We ran DFT-r2SCAN on A15 V3Ge (Pm-3n) and found that its n(V 3d) per atom summed over filled states is 4.0, its occupied V 3d band centre relative to E_F is -1.49 eV, its n(Ge 4s) per atom summed over filled states is 1.3, its occupied Ge 4s band centre relative to E_F is -9.60 eV, its n(Ge 4p) per atom summed over filled states is 3.3 and its occupied Ge 4p band centre relative to E_F is -3.61 eV.
When SnGa2Ag6 (#15) is calculated with DFT-r2SCAN, the n(Sn 5s) per atom summed over filled states is 1.5, the occupied Sn 5s band centre relative to E_F is -7.33 eV, the n(Sn 5p) per atom summed over filled states is 2.7 and the occupied Sn 5p band centre relative to E_F is -3.42 eV.
When Co3Ni3Te2O16 (#8) is calculated with r2SCAN+U, the n(Ni 3d) per atom summed over filled states is 8.0, the occupied Ni 3d band centre relative to E_F is -3.91 eV, the n(Co 3d) per atom summed over filled states is 7.1, the occupied Co 3d band centre relative to E_F is -2.55 eV, the n(Te 5s) per atom summed over filled states is 0.7 and the occupied Te 5s band centre relative to E_F is -10.52 eV.
When CdZnS2 (Pna21) is calculated with DFT-r2SCAN, the n(Cd 4d) per atom summed over filled states is 10, the DOS-weighted average of E − E_VBM over occupied Cd 4d states is -7.67 eV, the n(Zn 3d) per atom summed over filled states is 10, the DOS-weighted average of E − E_VBM over occupied Zn 3d states is -5.98 eV, the n(S 3p) per atom summed over filled states is 5.2 and the DOS-weighted average of E − E_VBM over occupied S 3p states is -2.26 eV.
When PbCuP2O7 (P21/c) is calculated with r2SCAN+U, the n(P 3p) per atom summed over filled states is 1.1, the DOS-weighted average of E − E_VBM over occupied P 3p states is -5.53 eV, the n(O 2p) per atom summed over filled states is 5.0 and the DOS-weighted average of E − E_VBM over occupied O 2p states is -3.17 eV.
When Al2B3O8H (#62) is calculated with DFT-r2SCAN, the n(Al 3p) per atom summed over filled states is 0.7, the DOS-weighted average of E − E_VBM over occupied Al 3p states is -3.60 eV, the n(H 1s) per atom summed over filled states is 0.3, the DOS-weighted average of E − E_VBM over occupied H 1s states is -5.68 eV, the n(B 2p) per atom summed over filled states is 1.1 and the DOS-weighted average of E − E_VBM over occupied B 2p states is -4.19 eV.
When LaRh6SiSb3 (P-6m2) is calculated with DFT-r2SCAN, the n(La 5d) per atom summed over filled states is 2.3, the occupied La 5d band centre relative to E_F is -3.26 eV, the n(La 4f) per atom summed over filled states is 0.2, the occupied La 4f band centre relative to E_F is -2.08 eV, the n(Rh 4d) per atom summed over filled states is 8.4 and the occupied Rh 4d band centre relative to E_F is -2.82 eV.
We ran r2SCAN+U on Ni4Cu3YO12 (#204) and found that its n(O 2p) per atom summed over filled states is 5.0 and its occupied O 2p band centre relative to E_F is -3.56 eV.
When Zr3Au4 (I4/mmm) is calculated with DFT-r2SCAN, the n(Zr 4d) per atom summed over filled states is 3.1, the occupied Zr 4d band centre relative to E_F is -2.22 eV, the n(Au 5d) per atom summed over filled states is 9.6 and the occupied Au 5d band centre relative to E_F is -5.23 eV.
We ran DFT-r2SCAN on Ag4La3Si4 (#71) and found that its n(Si 3p) per atom summed over filled states is 3.2 and its occupied Si 3p band centre relative to E_F is -2.42 eV.
When PtPd3CaB (#191) is calculated with DFT-r2SCAN, the n(Pd 4d) per atom summed over filled states is 9.2, the occupied Pd 4d band centre relative to E_F is -3.43 eV, the n(Pt 5d) per atom summed over filled states is 9.3, the occupied Pt 5d band centre relative to E_F is -2.16 eV, the n(B 2p) per atom summed over filled states is 2.4 and the occupied B 2p band centre relative to E_F is -4.64 eV.
We ran r2SCAN+U on CaPaMo2O8 (I-4) and found that its n(O 2p) per atom summed over filled states is 4.8 and its DOS-weighted average of E − E_VBM over occupied O 2p states is -4.28 eV.